r²SCAN gives potassium lithium iron oxide (KLi₂FeO₃) (space group Cmcm, #63) a volume of the conventional unit cell of 334.9 Å³, a number of atoms in the cell of 28 and a volume per atom of 11.96 Å³.
LDA gives SiH₄ (space group I-43m, #217) a volume of the conventional unit cell of 106.1 Å³ and a number of atoms in the cell of 10.
PBE+D3 gives β-HgS (space group F-43m) a volume of the conventional unit cell of 207.1 Å³ and a number of formula units Z of 4.
vdW-DF3-opt2 gives C2H6Hg (space group P21/c) a volume of the conventional unit cell (Z = 4) of 385.6 Å³.